Simulation summary

Q: What does r²SCAN give for the EuGeZn (0001) surface [P6_3/mmc, #194] (a half layer of Eu termination above ZnGe)?
A: The displacement of surface europium atoms away from the middle of the slab is -0.31 Å.

Task: estimate the r2SCAN shifted to the HSE06 gap result for LiNd3S7Si [P6_3, #173] (remark: 4f levels left out).
Answer: threshold energy for direct absorption of 1 per micrometer 3.30 eV, calculated excess of the optical onset over the energy gap 0.55 eV, threshold energy for direct absorption of 10 per micrometer 3.67 eV, linear absorption coefficient (direct transitions, 589 nm) 0.00 per μm and ideal solar cell efficiency for a 0.5 μm thick absorber with direct absorption only 3.2 %

Task: estimate the r²SCAN result for PtU2S4 [Fdd2].
Answer: CBM effective mass 3.40 mₑ

Task: estimate the r2SCAN with hybrid band edges result for an amorphous Zr0.7Mg0.3O1.7/GaN stack (remark: a learned potential made the glass).
Answer: VBO (barrier for holes from GaN into Zr0.7Mg0.3O1.7) 1.165 eV

Task: estimate the r²SCAN result for S in place of Si at the interface of NiSi2(111) on Si(111), type A (0.49×10¹⁴ per cm²) (remark: an idealized interface; this method failed its lab check).
Answer: segregation energy from bulk Si -1.29 eV, energy of segregation to the interface from within NiSi2 -1.15 eV and ΔΦBn (doped − undoped) -0.06 eV

Task: estimate the r²SCAN result for Cu2MgO4 [R3m].
Answer: Pugh's ductility index (B/G) 3.06, speed of sound (longitudinal) 6.94 km/s, vt 3.31 km/s, vm 3.72 km/s, Debye temperature θD 513 K and amorphous limit of the lattice thermal conductivity 1.6 W/(m K)

Task: estimate the HSE06 + spin-orbit coupling result for holes in Sr2VN3 [Cmce].
Answer: thermoelectric power at 900 K and a carrier density of 1e+18 cm⁻³ 716 uV/K, thermoelectric power at 900 K and a carrier density of 1e+19 cm⁻³ 518 uV/K, thermoelectric power at 900 K and a carrier density of 1e+20 cm⁻³ 321 uV/K and thermoelectric power at 900 K and a carrier density of 1e+21 cm⁻³ 135 uV/K

Q: What does r2SCAN+rVV10 give for a neutral Zn vacancy defect (VZn) in TeZn?
A: The net magnetic moment of the vacancy supercell relative to the pristine supercell is 0.00 μB.

Q: What does r2SCAN+rVV10 with HSE06 band edges give for hexagonal BN(0001) on a hexagonal BaAgSb(0001) substrate?
A: The valence-band offset (BN minus BaAgSb) is -5.02 eV and the conduction-band offset (BN minus BaAgSb) is 0.141 eV.

Q: What does r²SCAN give for the Pd 3d core level of Pd2Si [P-62m] (reference: palladium, in space group 225)?
A: The Fermi-referenced EB is 336.77 eV, the core-level ΔEb is 1.69 eV, the ΔBE (initial-state contribution) is 0.96 eV and the final-state contribution to the core-level shift is 0.73 eV.

Q: What does HSE give for CsNa2TaP8 [P4/nnc]?
A: The calculated Eg is 2.50 eV.

Q: What does r²SCAN give for Hf2O7Ra3 [I4/mmm, #139]?
A: The Hf 5d PDOS per atom integrated over occupied states is 1.8, the occupied Hf 5d band center relative to the valence band maximum is -2.59 eV, the O 2p PDOS per atom integrated over occupied states is 5.2 and the occupied O 2p band center relative to the valence band maximum is -1.52 eV.

Task: estimate the MACE-MPA-0 (machine-learned potential) result for Ru4Si6Y [I-42m, #121] (uniaxial [110] strain of -4.5%, laterally clamped).
Answer: E_strain 22.78 meV per atom and σ (uniaxial, tension positive) -10.11 GPa

Q: What does r2SCAN+rVV10 give for Fm-3m Pt(111) on Fm-3m Na2S(111) (remark: this method failed a lab check: work of separation)?
A: The work of separation is 1.01 J/m2.

Q: What does rev-vdW-DF2 give for CrF2 [P21/c] (remark: in its own antiferromagnetic order)?
A: The total magnetic moment per atom is 0.00 μ_B/atom.

Q: What does r²SCAN give for ordered Mg0.5Cd0.5Se0.5S0.5 [P3m1, #156]?
A: The powder d_eff is 5.58 pm/V, the d_max for E(2ω) ∥ E(ω) is 9.53 pm/V and the Miller coefficient is 0.095 pm/V.